Simulation summary

When hole carriers in Zn2HfO4 (C2/m, No. 12) is calculated with r²SCAN + SOC, the highest power factor over relaxation time (300 K) is 16 ×10¹⁰ W/(m K² s), the highest power factor over relaxation time (600 K) is 47 ×10¹⁰ W/(m K² s) and the highest power factor over relaxation time (900 K) is 69 ×10¹⁰ W/(m K² s).
When Rb2U3OsO12 (C2/m, No. 12) is calculated with r²SCAN shifted to the HSE06 gap, the refractive index at long wavelengths is 2.08, the electronic permittivity is 4.32, the refractive index at 589 nm is 2.23, the birefringence at long wavelengths is 0.068, the birefringence at 589 nm is 0.080 and the onset of direct absorption at 1 per μm is 2.23 eV.